r2SCAN and r2SCAN+rVV10 predicts that K3SbS4 in I-43m (remark: signs depend on the cell's orientation) has an optical-phonon contribution to the Pockels tensor element r$_{41}$ of 0.85 pm/V.
r²SCAN predicts that La$_{3}$SiO$_{2}$N$_{3}$ in Fmm2 (remark: signs depend on the cell's orientation) has an optical-phonon contribution to the Pockels tensor element r$_{33}$ of -4.95 pm/V, an optical-phonon contribution to the Pockels tensor element r$_{13}$ of -2.26 pm/V, an optical-phonon contribution to the Pockels tensor element r$_{23}$ of -2.05 pm/V, an optical-phonon contribution to the Pockels tensor element r$_{42}$ of -1.70 pm/V and an optical-phonon contribution to the Pockels tensor element r$_{51}$ of -1.54 pm/V.
r²SCAN predicts that monosodium phosphoramidate in P6$_{3}$ (remark: signs depend on the cell's orientation) has an optical-phonon contribution to the Pockels tensor element r$_{51}$ of 1.54 pm/V, an optical-phonon contribution to the Pockels tensor element r$_{13}$ of 1.10 pm/V, an optical-phonon contribution to the Pockels tensor element r$_{33}$ of 0.52 pm/V and an optical-phonon contribution to the Pockels tensor element r$_{41}$ of -0.01 pm/V.
r²SCAN gives calcium tantalum oxynitride in Pmc2$_{1}$ (remark: signs depend on the cell's orientation) an optical-phonon contribution to the Pockels tensor element r$_{33}$ of 52.3 pm/V, an optical-phonon contribution to the Pockels tensor element r$_{23}$ of 13.4 pm/V, an optical-phonon contribution to the Pockels tensor element r$_{13}$ of 11.9 pm/V, an optical-phonon contribution to the Pockels tensor element r$_{42}$ of 8.20 pm/V and an optical-phonon contribution to the Pockels tensor element r$_{51}$ of 4.61 pm/V.
r2SCAN and r2SCAN+rVV10 gives LaSrPSe in R3m (remark: signs depend on the cell's orientation) an optical-phonon contribution to the Pockels tensor element r$_{51}$ of -1.89 pm/V, an optical-phonon contribution to the Pockels tensor element r$_{33}$ of -1.95 pm/V, an optical-phonon contribution to the Pockels tensor element r$_{13}$ of -1.74 pm/V and an optical-phonon contribution to the Pockels tensor element r$_{22}$ of 0.14 pm/V.
r²SCAN predicts that Ag$_{3}$P$_{11}$ in Cm (remark: signs depend on the cell's orientation) has an optical-phonon contribution to the Pockels tensor element r$_{42}$ of -0.01 pm/V, an optical-phonon contribution to the Pockels tensor element r$_{23}$ of -0.20 pm/V, an optical-phonon contribution to the Pockels tensor element r$_{33}$ of 0.28 pm/V, an optical-phonon contribution to the Pockels tensor element r$_{62}$ of -0.06 pm/V, an optical-phonon contribution to the Pockels tensor element r$_{21}$ of -0.05 pm/V and an optical-phonon contribution to the Pockels tensor element r$_{11}$ of 0.09 pm/V.
r²SCAN predicts that AlMg$_{2}$AgS$_{4}$ in I$\bar{4}$2m (remark: signs depend on the cell's orientation) has an optical-phonon contribution to the Pockels tensor element r$_{63}$ of 0.35 pm/V and an optical-phonon contribution to the Pockels tensor element r$_{41}$ of 0.20 pm/V.
r²SCAN predicts that TiMgSiO$_{5}$ in Cc (remark: signs depend on the cell's orientation) has an optical-phonon contribution to the Pockels tensor element r$_{33}$ of -79.9 pm/V, an optical-phonon contribution to the Pockels tensor element r$_{53}$ of 37.5 pm/V, an optical-phonon contribution to the Pockels tensor element r$_{31}$ of 32.3 pm/V, an optical-phonon contribution to the Pockels tensor element r$_{13}$ of -27.1 pm/V, an optical-phonon contribution to the Pockels tensor element r$_{51}$ of -17.0 pm/V and an optical-phonon contribution to the Pockels tensor element r$_{11}$ of 11.5 pm/V.
r2SCAN and r2SCAN+rVV10 predicts that C$_{2}$H$_{9}$Ag$_{2}$N$_{2}$S$_{3}$Sb in Pc (remark: signs depend on the cell's orientation) has an optical-phonon contribution to the Pockels tensor element r$_{11}$ of 3.58 pm/V, an optical-phonon contribution to the Pockels tensor element r$_{31}$ of 1.69 pm/V, an optical-phonon contribution to the Pockels tensor element r$_{53}$ of 0.83 pm/V, an optical-phonon contribution to the Pockels tensor element r$_{62}$ of -0.41 pm/V, an optical-phonon contribution to the Pockels tensor element r$_{13}$ of 1.16 pm/V and an optical-phonon contribution to the Pockels tensor element r$_{51}$ of 0.36 pm/V.
r²SCAN gives SbB$_{3}$O$_{6}$ in C2 (remark: signs depend on the cell's orientation) an optical-phonon contribution to the Pockels tensor element r$_{61}$ of -4.01 pm/V, an optical-phonon contribution to the Pockels tensor element r$_{43}$ of -2.77 pm/V, an optical-phonon contribution to the Pockels tensor element r$_{63}$ of 2.40 pm/V, an optical-phonon contribution to the Pockels tensor element r$_{41}$ of 1.89 pm/V, an optical-phonon contribution to the Pockels tensor element r$_{12}$ of -1.89 pm/V and an optical-phonon contribution to the Pockels tensor element r$_{22}$ of -2.06 pm/V.
r²SCAN gives Sr$_{7}$H$_{12}$Br$_{2}$ in P$\bar{6}$ (remark: signs depend on the cell's orientation) an optical-phonon contribution to the Pockels tensor element r$_{11}$ of -0.04 pm/V and an optical-phonon contribution to the Pockels tensor element r$_{22}$ of 0.06 pm/V.
r²SCAN gives Be$_{3}$ZnKF$_{9}$ in P$\bar{6}$c2 (remark: signs depend on the cell's orientation) an optical-phonon contribution to the Pockels tensor element r$_{22}$ of -0.33 pm/V.